Simulation summary

Formula, Symmetry, System, Functional, Remark, Result
tetragonal MgLa2Au3Ga4, P-4m2, "neutral carbon interstitial defect, 30-atom supercell", AM05, -, density of states within about 0.4 eV of the Fermi energy 0.443 states/eV per atom
orthorhombic BaAu, Pnma, -, DFT-r2SCAN, -, density of states within about 0.4 eV of the Fermi energy 0.645 states/eV per atom
trigonal ZrNb2CN2, P-3m1, -, DFT (LDA), -, density of states within about 0.4 eV of the Fermi energy 0.389 states/eV per atom
hexagonal Ba2Zn2GeSn, P-6m2, "bismuth at the tin position, 1 in every 4 substituted", BEEF-vdW, -, density of states within about 0.4 eV of the Fermi energy 0.417 states/eV per atom
monoclinic Ti4AsPS4, P2/m, -, BEEF-vdW, -, density of states within about 0.4 eV of the Fermi energy 0.591 states/eV per atom
Mg4La5Ag, P4/mmm, "neutral Ag interstitial, 40-atom cell", DFT-HSE06, -, density of states within about 0.4 eV of the Fermi energy 0.812 states/eV per atom
tetragonal Ti4O5, I4/m, -, DFT-r2SCAN, -, density of states within about 0.4 eV of the Fermi energy 0.493 states/eV per atom
trigonal Sc9NbGe6, P-31m, far configuration, DFT-HSE06, "doubtful: the average over energy may be far from the value at the Fermi level itself, and can even change the other way", density of states within about 0.4 eV of the Fermi energy 0.443 states/eV per atom
trigonal Rb2OsF6, P-3m1, "neutral fluorine vacancy defect, 27-atom supercell", DFT-r2SCAN, "doubtful: the cells may differ in a second way, such as a distortion that only some of them made, so their differences needn't come from the stated change", density of states within about 0.4 eV of the Fermi energy 0.164 states/eV per atom
D022 niobium trialuminide, -, -, DFT-r2SCAN, -, density of states within about 0.4 eV of the Fermi energy 0.154 states/eV per atom; maximum zone-centre phonon frequency ω_max of the modelled cell 367.0 cm⁻¹
rutile-type iridium oxide, -, "scandium at the iridium position, 1 in every 8 substituted", WC, -, density of states within about 0.4 eV of the Fermi energy 0.472 states/eV per atom
Pt6Ga8Si, R-3, "neutral Ga vacancy (6-fold site), 30-atom cell", DFT-r2SCAN, -, density of states within about 0.4 eV of the Fermi energy 0.210 states/eV per atom